Calculated properties

compound & space group & case & method & remark & result & observed \\
\hline
Ca3PdGe3 & Cmcm & - & r²SCAN & - & C44 41.1 GPa; C55 49.9 GPa; C66 29.8 GPa & - \\
CaBi2Se4 & R-3m & electrons & HSE06 + SOC & - & Seebeck coefficient α for a doping density of 1e+18/cm³ at room temperature -299 uV/K; Seebeck coefficient α for a doping density of 1e+19/cm³ at room temperature -129 uV/K; Seebeck coefficient α for a doping density of 1e+20/cm³ at room temperature -39 uV/K & - \\
HfZrPt2Se4Te4 & Cm & - & vdW-DF2 & - & V/N 30.1 Å³/atom & - \\
Hf0.92Sr0.08O1.92 glass & - & - & r²SCAN+rVV10 & a learned potential made the glass & mass density ρm 8.962 g cm⁻³; Young's modulus 140.699 GPa; cation coordination number (mean) 6.405; avg. bond length 2.150 Å; formation energy per atom (E_form) -3.711 eV/atom & - \\
zinc-blende ZnS & - & Fe substitutional on Zn & r²SCAN with HSE06 band edges & - & unpaired electron number in the q = +1 state 5; unpaired electron number in the q = 0 state 4; unpaired electron number in the q = -1 state 3 & - \\
Cu(NO3)2 & Pmn2_1 & - & r²SCAN & - & VB1–VB2 splitting in the spin channel of the VBM 0.06 eV & - \\
CsCl-type HoRh & - & - & vdW-DF2 & - & formation energy -1.01 eV/atom & formation enthalpy -174 kJ/mol (298 K, high temperature calorimetry) \\
YMnFeGe2 & I-4m2 & (100) face, thickness t = 7.8 Å & r²SCAN & - & electron work function 4.11 eV & - \\